O₆Sc₂Se (space group P321), calculated at 300 K; r²SCAN; lattice thermal conductivity within one 100 nm grain (a) 3.3 W/(m K); lattice thermal conductivity within one 100 nm grain (b) 3.3 W/(m K); lattice thermal conductivity within one 100 nm grain (c) 4.6 W/(m K)
trigonal F₆GeK₂, calculated at 300 K; r²SCAN; lattice thermal conductivity within one 100 nm grain (a) 1.1 W/(m K); lattice thermal conductivity within one 100 nm grain (b) 1.1 W/(m K); lattice thermal conductivity within one 100 nm grain (c) 1.1 W/(m K)
B₄CoO₇ (space group Cmcm), calculated at 600 K; r²SCAN+U; lattice thermal conductivity within one 100 nm grain (a) 7.0 W/(m K); lattice thermal conductivity within one 100 nm grain (b) 6.8 W/(m K); lattice thermal conductivity within one 100 nm grain (c) 8.5 W/(m K)
K2LiTiAs2 (space group Ibam), at 600 K; r²SCAN+rVV10; lattice thermal conductivity within one 100 nm grain (a) 1.4 W/(m K); lattice thermal conductivity within one 100 nm grain (b) 0.72 W/(m K); lattice thermal conductivity within one 100 nm grain (c) 2.0 W/(m K)
Al₂Fe₃Si₃ (space group P1̄), calculated at 600 K; r²SCAN; lattice thermal conductivity within one 100 nm grain (a) 4.3 W/(m K); lattice thermal conductivity within one 100 nm grain (b) 4.7 W/(m K); lattice thermal conductivity within one 100 nm grain (c) 4.1 W/(m K)
AlCa₂MnSe₅ (space group Cmc2₁), calculated at 300 K; r²SCAN (remark: metallic, and in good metals electrons carry most of the heat; the lattice part leaves out scattering by electrons, so may be too high); lattice thermal conductivity within one 100 nm grain (a) 1.7 W/(m K); lattice thermal conductivity within one 100 nm grain (b) 0.55 W/(m K); lattice thermal conductivity within one 100 nm grain (c) 0.63 W/(m K)
OZn (space group P3m1), calculated at 300 K; r²SCAN; lattice thermal conductivity within one 100 nm grain (a) 20 W/(m K); lattice thermal conductivity within one 100 nm grain (b) 20 W/(m K); lattice thermal conductivity within one 100 nm grain (c) 17 W/(m K)
BaMgO2 (space group P3121), at 300 K; r²SCAN; lattice thermal conductivity within one 100 nm grain (a) 2.6 W/(m K); lattice thermal conductivity within one 100 nm grain (b) 2.6 W/(m K); lattice thermal conductivity within one 100 nm grain (c) 2.8 W/(m K)
KZnAs (space group P63/mmc), at 300 K; r²SCAN+rVV10; lattice thermal conductivity within one 100 nm grain (a) 4.0 W/(m K); lattice thermal conductivity within one 100 nm grain (b) 4.0 W/(m K); lattice thermal conductivity within one 100 nm grain (c) 1.1 W/(m K)
BaMg₂O₈V₂ (space group R3̄), calculated at 300 K; r²SCAN; lattice thermal conductivity within one 100 nm grain (a) 3.5 W/(m K); lattice thermal conductivity within one 100 nm grain (b) 3.5 W/(m K); lattice thermal conductivity within one 100 nm grain (c) 1.4 W/(m K)
Sr2NiN2 (space group I4/mmm), at 600 K; r²SCAN; lattice thermal conductivity within one 100 nm grain (a) 3.3 W/(m K); lattice thermal conductivity within one 100 nm grain (b) 3.3 W/(m K); lattice thermal conductivity within one 100 nm grain (c) 3.8 W/(m K)
Li4FeN2 (space group P-1), at 300 K; r²SCAN; lattice thermal conductivity within one 100 nm grain (a) 3.0 W/(m K); lattice thermal conductivity within one 100 nm grain (b) 2.6 W/(m K); lattice thermal conductivity within one 100 nm grain (c) 3.4 W/(m K)
BaFeO₈S₂ (space group P1̄), calculated at 300 K; r²SCAN+U; lattice thermal conductivity within one 100 nm grain (a) 1.5 W/(m K); lattice thermal conductivity within one 100 nm grain (b) 1.5 W/(m K); lattice thermal conductivity within one 100 nm grain (c) 1.3 W/(m K)
AuF₄Li (space group C2/c), calculated at 300 K; r²SCAN; lattice thermal conductivity within one 100 nm grain (a) 1.9 W/(m K); lattice thermal conductivity within one 100 nm grain (b) 1.1 W/(m K); lattice thermal conductivity within one 100 nm grain (c) 2.0 W/(m K)
As₄Sr₅ (space group Cmce), calculated at 300 K; r²SCAN+rVV10; lattice thermal conductivity within one 100 nm grain (a) 1.2 W/(m K); lattice thermal conductivity within one 100 nm grain (b) 1.3 W/(m K); lattice thermal conductivity within one 100 nm grain (c) 1.4 W/(m K)
Mo₂O₈PrTl (space group P4/nnc), calculated at 300 K; r²SCAN; lattice thermal conductivity within one 100 nm grain (a) 1.0 W/(m K); lattice thermal conductivity within one 100 nm grain (b) 1.0 W/(m K); lattice thermal conductivity within one 100 nm grain (c) 1.2 W/(m K)